Simulation summary

* tetragonal RbCuCl2F (space group I4/mcm): r2SCAN+U largest spin moment within a sphere 0.68 μB, best other order less best altermagnet -6.0 meV per magnetic atom
* hexagonal Al3BC (space group P63/mmc), electrons as charge carriers: HSE06 + SOC Seebeck coefficient at 900 K (doping 1e+18 per cm³) -559 μV/K, Seebeck coefficient at 900 K (doping 1e+19 per cm³) -395 μV/K, Seebeck coefficient at 900 K (doping 1e+20 per cm³) -208 μV/K, Seebeck coefficient at 900 K (doping 1e+21 per cm³) -85 μV/K
* monoclinic Mg2CdSe3 (space group Cc): r2SCAN+rVV10 and r2SCAN (remark: signs depend on the cell's orientation) piezoelectric stress coefficient (e31) 0.14 C/m², piezoelectric stress coefficient (e32) 0.13 C/m², piezoelectric stress coefficient (e33) -0.27 C/m², piezoelectric stress coefficient (e35) 0.00 C/m²
* Ti2Pd3 (space group C2/m): HSE06 hybrid DFT (remark: doubtful: it relaxed to a cell whose proportions differ from the given one's by over 8%) density of states within about 0.2 eV of the Fermi level 0.453 states/eV per atom
* Ti4ZnGe7 (space group I-4m2): r2SCAN meta-GGA volume 15.9 Å³ per atom
* cubic Zr4Pd2O (space group Fd-3m): r2SCAN meta-GGA mean Bader charge (Zr) 1.36 e, mean Bader charge (Pd) -1.97 e, mean Bader charge (O) -1.49 e
* hexagonal Na2MgPb (space group P63/mmc): HSE06 + SOC undoped conductivity over relaxation time (a, 300 K) 23 ×10¹⁸ per Ω m s, undoped conductivity over relaxation time (a, 600 K) 25 ×10¹⁸ per Ω m s, undoped conductivity over relaxation time (a, 900 K) 28 ×10¹⁸ per Ω m s, undoped conductivity over relaxation time (c, 300 K) 5.0 ×10¹⁸ per Ω m s, undoped conductivity over relaxation time (c, 600 K) 6.2 ×10¹⁸ per Ω m s, undoped conductivity over relaxation time (c, 900 K) 8.6 ×10¹⁸ per Ω m s
* pyrochlore Y2Ti2O7 (space group Fd-3m), Ti 2p core level, reference: titanium, in space group 194: r2SCAN meta-GGA binding energy from the valence band top 455.35 eV, binding energy shift 1.55 eV, initial state part of the shift -0.25 eV, screening part of the shift 1.80 eV
* tetragonal RbGaO2 (space group I-42d): AM05 computed band gap 3.02 eV
* orthorhombic Cu3Mo13 (space group Amm2), +2.25% shear strain between [100] and [001]: HSE06 hybrid DFT density of states within about 0.4 eV of the Fermi level 0.585 states/eV per atom
* hexagonal ErAgSi (space group P-62m), positive charge carriers (holes): HSE06 hybrid DFT Seebeck coefficient at 300 K (doping 1e+18 per cm³) -18 μV/K, Seebeck coefficient at 300 K (doping 1e+19 per cm³) -18 μV/K, Seebeck coefficient at 300 K (doping 1e+20 per cm³) -16 μV/K, Seebeck coefficient at 300 K (doping 1e+21 per cm³) 36 μV/K
* BaZn2GaAl (space group I4mm): r2SCAN meta-GGA colour CIELAB (L*) 78, colour CIELAB (a*) -2, colour CIELAB (b*) 1, colour CIELAB (C*) 2
* Hf3TiRh4Bi4 (space group P-43m): PET-OMat-S (machine-learned potential) lowest optical phonon at the zone centre (negative if imaginary) 62.21 cm⁻¹
* orthorhombic Ta2Nb2AsN3 (space group Pmm2): PET-OMat-S (machine-learned potential) lowest optical phonon at the zone centre (negative if imaginary) 90.89 cm⁻¹
* orthorhombic Mg2CdSeS2 (space group Cmc21): r2SCAN+rVV10 and r2SCAN elastic constant (C44) 16.0 GPa, elastic constant (C55) 15.9 GPa, elastic constant (C66) 17.3 GPa
* monoclinic C2H8Br3CdN (space group P21/c): r2SCAN+rVV10 energy above hull 58 meV/atom, cohesive energy 3.46 eV/atom, density 3.24 g/cm³
* rhombohedral Sr2CuO2I (space group R-3m): r2SCAN meta-GGA electron density of states mass 2.5 m_e, effective density of conduction states at 300 K 9.9e+19 per cm³, distance to the next conduction band 1.57 eV, hole mass 17 m_e, hole density of states mass 25 m_e, effective density of valence states at 300 K 3e+21 per cm³
* K2AlInO4 (space group P2/m): vdW-DF-cx formation energy -2.10 eV per atom
* tetragonal BaSr3Hf4O12 (space group P4/mmm): GGA-PBEsol (remark: doubtful) hole mass (harmonic mean over directions) 1.436 m_e
* rhombohedral La2MgCoO6 (space group R-3): r2SCAN+U energy above hull 0.0 meV/atom, density 6.62 g/cm³
* tetragonal HfRhPtMg (space group I-4m2): PET-OMat-S (machine-learned potential) lowest optical phonon at the zone centre (negative if imaginary) 120.1 cm⁻¹
* monoclinic Mg2NiIrO6 (space group P21/c), neutral V_O: r2SCAN meta-GGA change of the net moment by a vacancy -1.98 μB
* tetragonal Y5Co2Te (space group I4/mcm): r2SCAN meta-GGA magnetic moment 0.00 μB per atom
* monoclinic Ca3La3As2PS3 (space group Cm), on the lattice of Ca3Y3As2PS3: ωB97X computed smallest direct gap 5.662 eV